non-crystalline O60Sr20Ti20, electrons trapped by the film itself, averaged over sites / HSE06 (remark: this method missed its lab check; a learned potential made the glass) / E_vert(-1→0) referenced to the valence band maximum 2.80 eV / vertical (Franck–Condon) -1 → 0 transition level below the CBM 2.00 eV / E_vert(-2→-1) referenced to the valence band maximum 3.83 eV / vertical (Franck–Condon) -2 → -1 transition level below the CBM 0.97 eV
Cd1 Cl6 Mn1 Sn1 [P-31c] / r2SCAN+U+rVV10 / Bader partial charge averaged over Cd sites 1.23 e / Bader partial charge averaged over Mn sites 1.46 e / Bader partial charge averaged over Sn sites 1.39 e / Bader partial charge averaged over Cl sites -0.68 e
SrMgCuZn2 [Imm2] / r²SCAN / absorptive part of the interband relative permittivity at 0.5 eV 85 / absorptive part of the interband relative permittivity at 0.75 eV 42 / absorptive part of the interband relative permittivity at 1 eV 27 / absorptive part of the interband relative permittivity at 1.25 eV 21 / absorptive part of the interband relative permittivity at 1.5 eV 23 / absorptive part of the interband relative permittivity at 2 eV 6.0
C17H18N2O2 [P-1] / HSE06 / computed minimum direct band gap 3.39 eV / computed Eg^SOC 3.39 eV
Mo1 N4 Ru1 Ti2 [P-6m2] / RPA@r2SCAN / formation energy from the elements -0.66 eV atom⁻¹
CaCu2F8 [I422] / r²SCAN / volume per atom 13.2 Å³ per atom
Cs2Cu2P6O18·8H2O [P-1] / r²SCAN / shear elastic modulus 13.5 GPa / elastic modulus (E) 34.1 GPa / Poisson's ratio 0.26 / crystallographic density Dx 2.81 g/cm³ / hydrostatic bulk modulus 21.7 GPa / Ranganathan–Ostoja-Starzewski anisotropy index 0.86
Co3 Ga2 V1 [P4/mmm] / HSE06 / volume per atom 11.4 Å³ per atom
C15 ScIr2 [Fd-3m], Lu substituting for Sc, 1 in 8 / LDA (remark: doubtful: it includes the strain energy of another functional's geometry) / substitution energy E_sub -0.17 eV
P1 Pt3 Y1 [P4mm] / HSEsol / density of states within about 0.2 eV of the Fermi energy 0.317 states/eV per atom / shear modulus (VRH average) 85.45 GPa / modulus of elasticity (Hill average) 224.2 GPa / elastic stiffness coefficient c11 281.9 GPa / elastic stiffness coefficient c12 158.3 GPa / elastic stiffness coefficient c13 138.5 GPa
Ba1 Ga2 Ni4 Y2 [C2/m] / r²SCAN / C44 47.3 GPa / C55 28.3 GPa / C66 24.5 GPa / C15 -8.1 GPa / C25 5.1 GPa / C35 13.4 GPa
Fe4 Ti1 W1 [F-43m] / r²SCAN / absorption cross section per unit volume of a small sphere in water from 400 to 700 nm 11 μm²/μm³ / absorption cross section per unit volume of a small sphere in water from 700 to 1350 nm 3.7 μm²/μm³
Co1 Ir1 Si1 [P4/nmm] / v2-sregTM (remark: doubtful: a missing or small moment may come from starting with too little spin, or none) / density of states within about 0.4 eV of the Fermi energy 1.055 states/eV per atom
Mg1 Pd4 Y1 [F-43m] / PBEsol / ν_VRH 0.326 / longitudinal wave speed cL in a polycrystal 4.927 km/s / polycrystalline shear wave velocity 2.501 km/s / θD from elastic constants 322.4 K
O4 Ru1 Ti1 [P2/c] / r²SCAN / crystallographic density Dx 5.06 g/cm³ / decomposition energy (negative if stable) 156 meV atom⁻¹ / E_coh 5.83 eV atom⁻¹
Ba3 O8 Ti2 V1 [P-3m1] / HSE06 / computed E_gap 2.96 eV
Hf6RhZn5 [Immm] / r²SCAN / computed E_gap 0.00 eV
F6 Ir1 Sr1 [C2/m] / HSE06 / maximum absolute site-projected moment within Ir spheres 0.54 μB
CuHg2InS4 [Pmn21], holes / r2SCAN + SOC (remark: The undoped crystal's own electrons and holes change the coefficient by 10 μV/K or more up to 10¹⁹ per cm³ at 300 K, up to 10²⁰ at 600 K and up to 10²⁰ at 900 K, and the second set's often at heavier doping and lower temperature too. Those values, of which some even have their sign reversed, hang on the gap, and on giving electrons and holes the same relaxation time. r2SCAN usually makes a gap too narrow. HSE06 gives these bands a gap of 0.73 eV) / Seebeck coefficient α for a doping density of 1e+18/cm³ at 900 K -80 μV K⁻¹ / Seebeck coefficient α for a doping density of 1e+19/cm³ at 900 K -66 μV K⁻¹ / Seebeck coefficient α for a doping density of 1e+20/cm³ at 900 K 115 μV K⁻¹ / Seebeck coefficient α for a doping density of 1e+21/cm³ at 900 K 151 μV K⁻¹
Ba2 Bi1 S8 Sb3 [Cm] / MS-PBEl / computed E_gap 1.16 eV
MgCd7Te8 [F-43m], Mg vacancy, in the growth that favours it most / r2SCAN+rVV10 with HSE06 band edges (remark: further charges may be stable) / defect formation enthalpy with the Fermi energy at midgap 1.18 eV
Ca3Tl2Pb [Cmmm] / r²SCAN / absorptive part of the interband relative permittivity at 0.5 eV 116 / absorptive part of the interband relative permittivity at 0.75 eV 51 / absorptive part of the interband relative permittivity at 1 eV 30 / absorptive part of the interband relative permittivity at 1.25 eV 19 / absorptive part of the interband relative permittivity at 1.5 eV 12 / absorptive part of the interband relative permittivity at 2 eV 6.0
Au1 Ba4 Pt2 [I-42d] / r²SCAN / electric field gradient Vzz at Ba -3.54 ×10²¹ V/m² / electric field gradient asymmetry η at the barium nucleus 0.19 / Ba NQCC (absolute value) 20.2 MHz / frequency of the uppermost Ba NQR line 10.1 MHz
CH3N4NaO2 [P21/c] / r2SCAN+rVV10 shifted to the HSE06 gap / n (λ = 589 nm, E at 24° to a) 1.45 / index of refraction at 589 nm for light polarized 42° from the c-axis 1.74 / index of refraction along b at a wavelength of 589 nm 1.76